First-principles data

## Mg3WN4 (Pmn2_1), Mg-on-W antisite defect
r²SCAN with HSE06 band edges results
number of unpaired electrons in the +3 charge state: 1
number of unpaired electrons in the +2 charge state: 0.00
number of unpaired electrons in the +1 charge state: 3
number of unpaired electrons in the 0 charge state: 0.00
number of unpaired electrons in the -1 charge state: 3
number of unpaired electrons in the -2 charge state: 2

## 4H-silicon carbide, Cl at an interstitial site
r²SCAN with HSE06 band edges results
number of unpaired electrons in the +1 charge state: 0.00
number of unpaired electrons in the 0 charge state: 1

## AgCdInS3 (Cm), Mn on In's site
r²SCAN+rVV10 with HSE06 band edges results
number of unpaired electrons in the 0 charge state: 4
number of unpaired electrons in the -1 charge state: 5

## Sc3Ga5O12 (Ia-3d), Ga-on-Sc antisite defect
r²SCAN with HSE06 band edges results
number of unpaired electrons in the +4 charge state: 0.00
number of unpaired electrons in the +2 charge state: 0.00
number of unpaired electrons in the +1 charge state: 1
number of unpaired electrons in the 0 charge state: 0.00
number of unpaired electrons in the -2 charge state: 0.00

## Sr4AlNbO8 (P2_1/c), Ni dopant on a Nb site
r²SCAN with HSE06 band edges results
number of unpaired electrons in the +1 charge state: 0.00
number of unpaired electrons in the 0 charge state: 1
number of unpaired electrons in the -1 charge state: 0.00
number of unpaired electrons in the -2 charge state: 1
number of unpaired electrons in the -3 charge state: 2

## Li2HfF6 (lithium hexafluorohafnate) (P-31m), missing F atom
r²SCAN with HSE06 band edges results
remark: further charges may be stable
number of unpaired electrons in the +1 charge state: 0.00
number of unpaired electrons in the 0 charge state: 1
number of unpaired electrons in the -1 charge state: 0.00

## Bi3In5S12 (C2/m), S-on-In antisite defect, Wyckoff site 2a, x = 0, y = 0, z = 0
r²SCAN with HSE06 band edges results
number of unpaired electrons in the +1 charge state: 0.00
number of unpaired electrons in the 0 charge state: 1
number of unpaired electrons in the -1 charge state: 0.00

## InGaAs2 (I-42d), As on In's site
r²SCAN+rVV10 with HSE06 band edges results
number of unpaired electrons in the +2 charge state: 0.00
number of unpaired electrons in the +1 charge state: 1
number of unpaired electrons in the 0 charge state: 0.00

## MoSeS (molybdenum sulfide selenide) (P-3m1), missing S atom
r²SCAN+rVV10 with HSE06 band edges results
number of unpaired electrons in the 0 charge state: 0.00
number of unpaired electrons in the -1 charge state: 1

## SrCa4P8 (C2/m), C dopant on a P site, 4i Wyckoff site with reduced coordinates (0.45, 0, 0.34)
r²SCAN with HSE06 band edges results
number of unpaired electrons in the +3 charge state: 0.00
number of unpaired electrons in the +2 charge state: 1
number of unpaired electrons in the +1 charge state: 0.00
number of unpaired electrons in the 0 charge state: 1
number of unpaired electrons in the -1 charge state: 0.00

## cubic scandia (Ia-3), Cr at an interstitial site
r²SCAN with HSE06 band edges results
remark: further charges may be stable
number of unpaired electrons in the +5 charge state: 1
number of unpaired electrons in the +4 charge state: 2
number of unpaired electrons in the +3 charge state: 3
number of unpaired electrons in the +1 charge state: 1
number of unpaired electrons in the 0 charge state: 0.00

## TlDySe2 (R-3m), Tl on Se's site
r²SCAN+rVV10 with HSE06 band edges results
remark: further charges may be stable
number of unpaired electrons in the -3 charge state: 0.00

## ceria (CeO2) (Fm-3m), interstitial Fe
r²SCAN with HSE06 band edges results
remark: further charges may be stable
number of unpaired electrons in the +3 charge state: 1
number of unpaired electrons in the +2 charge state: 4
number of unpaired electrons in the +1 charge state: 3

## stannite-type Cu2HgGeS4, Cu-on-Ge antisite defect
r²SCAN with HSE06 band edges results
remark: further charges may be stable
number of unpaired electrons in the 0 charge state: 1
number of unpaired electrons in the -1 charge state: 0.00
number of unpaired electrons in the -2 charge state: 1

## PdSe2 (palladium diselenide) (P2_1/c), Sb dopant on a Se site
r²SCAN+rVV10 with HSE06 band edges results
remark: further charges may be stable
number of unpaired electrons in the 0 charge state: 1
number of unpaired electrons in the -1 charge state: 0.00

## Ca2Zr3O8 (C2/m), Zr vacancy, site 2a at 0 0 0
r²SCAN with HSE06 band edges results
number of unpaired electrons in the -1 charge state: 1
number of unpaired electrons in the -2 charge state: 0.00
number of unpaired electrons in the -3 charge state: 1
number of unpaired electrons in the -4 charge state: 0.00

## CuAu-ordered InAlAs2 (P-4m2), As on In's site
r²SCAN+rVV10 with HSE06 band edges results
remark: further charges may be stable
number of unpaired electrons in the +2 charge state: 0.00
number of unpaired electrons in the +1 charge state: 1
number of unpaired electrons in the 0 charge state: 0.00

## MgHgO2 (R-3m), Cl on O's site
r²SCAN with HSE06 band edges results
remark: further charges may be stable
number of unpaired electrons in the +1 charge state: 0.00
number of unpaired electrons in the 0 charge state: 1

## CaHAsO4·H2O (Pbcn), missing H atom, 8d: 0.19, 0.24, 0.31
r²SCAN+rVV10 with HSE06 band edges results
number of unpaired electrons in the +1 charge state: 0.00
number of unpaired electrons in the 0 charge state: 1
number of unpaired electrons in the -1 charge state: 0.00

## MgS (F-43m), Sc on Mg's site
r²SCAN with HSE06 band edges results
remark: further charges may be stable
number of unpaired electrons in the +1 charge state: 0.00
number of unpaired electrons in the 0 charge state: 1

## Sr3Ta6Si4O26 (P-62m), Si vacancy
r²SCAN with HSE06 band edges results
number of unpaired electrons in the -4 charge state: 0.00

## Mg3SeS2 (Immm), N dopant on a S site
r²SCAN with HSE06 band edges results
remark: further charges may be stable
number of unpaired electrons in the 0 charge state: 1
number of unpaired electrons in the -1 charge state: 0.00

## Ag2BeSnS4 (I-4), Co dopant on a Sn site
r²SCAN with HSE06 band edges results
number of unpaired electrons in the -1 charge state: 4
number of unpaired electrons in the -2 charge state: 3

## AlTaO4 (aluminium tantalate) (I4_1md), F dopant on an O site, on the 8b lattice site at 0, 0.2, 0.25
r²SCAN with HSE06 band edges results
remark: further charges may be stable
number of unpaired electrons in the +1 charge state: 0.00
number of unpaired electrons in the 0 charge state: 1

## cubic yttria, Mn at an interstitial site
r²SCAN with HSE06 band edges results
number of unpaired electrons in the +4 charge state: 3
number of unpaired electrons in the +3 charge state: 4
number of unpaired electrons in the +2 charge state: 5
number of unpaired electrons in the +1 charge state: 4
number of unpaired electrons in the -1 charge state: 2

## Cd3(AsO4)2 (cadmium arsenate) (P2_1/c), Li dopant on a Cd site, crystallographic site 4e, x/a = 0.36, y/b = 0.69, z/c = 0.63
r²SCAN with HSE06 band edges results
remark: further charges may be stable
number of unpaired electrons in the 0 charge state: 1
number of unpaired electrons in the -1 charge state: 0.00

## LaBiO4 (C2/c), La on Bi's site
r²SCAN with HSE06 band edges results
number of unpaired electrons in the +2 charge state: 0.00
number of unpaired electrons in the +1 charge state: 1
number of unpaired electrons in the 0 charge state: 0.00
number of unpaired electrons in the -2 charge state: 0.00

## fergusonite lanthanum niobate, native La interstitial
r²SCAN with HSE06 band edges results
number of unpaired electrons in the +3 charge state: 0.00
number of unpaired electrons in the +2 charge state: 1
number of unpaired electrons in the +1 charge state: 0.00
number of unpaired electrons in the 0 charge state: 1
number of unpaired electrons in the -1 charge state: 0.00

## C17H17ClN2O3 (P-1), missing H atom, 2i Wyckoff site with reduced coordinates (0.14, 0.57, 0.31)
r²SCAN+rVV10 with HSE06 band edges results
remark: further charges may be stable
number of unpaired electrons in the +1 charge state: 0.00
number of unpaired electrons in the 0 charge state: 1

## MgHgSe2 (Cm), Hg vacancy, site 2a at 0.75 0 0.24
r²SCAN+rVV10 with HSE06 band edges results
number of unpaired electrons in the +2 charge state: 0.00
number of unpaired electrons in the -1 charge state: 1
number of unpaired electrons in the -2 charge state: 0.00

## Bi(HSeO3)(SeO3) (Cc), Mg dopant on a Bi site
r²SCAN+rVV10 with HSE06 band edges results
remark: further charges may be stable
number of unpaired electrons in the 0 charge state: 1
number of unpaired electrons in the -1 charge state: 0.00

## Mg3ZnO4 (Cm), Co on Mg's site, site 2a at 0.25 0 0.92
r²SCAN with HSE06 band edges results
number of unpaired electrons in the +2 charge state: 5
number of unpaired electrons in the +1 charge state: 4
number of unpaired electrons in the 0 charge state: 3